Hg<sub>3</sub>ZnS<sub>4</sub> [Amm2] / r²SCAN / volume of the conventional unit cell (16 atoms) 390.4 Å³ / volume per atom 24.40 Å³
In<sub>7</sub>P<sub>3</sub>Sb<sub>4</sub> [Imm2] / PET-OMat-S (machine-learned potential) / cell volume V 894.8 Å³ / number of formula units Z 2
Rb2O2 [Immm] / r²SCAN / unit cell volume (8 atoms) 177.3 Å³
GaHfP<sub>2</sub>F [P-6m2] / PET-MAD-S 1.6 (machine-learned potential) / unit cell volume (5 atoms) 93.80 Å³ / volume per atom 18.76 Å³
Ag4Fe2Sn2Se7S [Pm] / PET-OMat-S (machine-learned potential) (remark: not the ground state) / volume of the unit cell 422.7 Å³ / number of formula units Z 1
KTiS2 [R-3m] / GGA-PBEsol (remark: doubtful) / unit cell volume (hexagonal axes, Z = 3) 239.1 Å³ / volume per atom 19.93 Å³
Hf<sub>2</sub>InC MAX phase / AM05 / unit cell volume 137.6 Å³ / number of formula units Z 2
Sc2HfIn [P4/mmm] / LDA / unit-cell volume (Z = 1) 84.38 Å³
Mn<sub>3</sub>Co<sub>4</sub>Ge [I4/mmm] / r²SCAN / unit cell volume 183.8 Å³ / number of formula units Z 2
BaAl<sub>4</sub> [I4/mmm] / RPBE / unit cell volume 240.0 Å³ / number of atoms in the cell 10
Cs<sub>4</sub>BaSr<sub>3</sub>As<sub>2</sub>Sb<sub>2</sub> [Fmm2] / r²SCAN / unit cell volume 2215 Å³ / number of atoms in the cell 48
L12 FePd<sub>3</sub> / GGA-PBEsol / cell volume 56.06 Å³ / number of atoms in the cell 4
Hf<sub>25</sub>Te<sub>52</sub> [R-3] / rev-vdW-DF2 / unit cell volume (hexagonal axes, Z = 3) 7106 Å³
AlGa<sub>3</sub>Se<sub>6</sub> [P1] / HSE / volume of the conventional unit cell 256.1 Å³ / number of formula units Z 1
La2Ti2O7 [P21] / BEEF-vdW / cell volume V (Z = 4) 580.4 Å³
TaNiGa [P-62m] / r²SCAN / unit cell volume 126.6 Å³ / number of atoms in the cell 9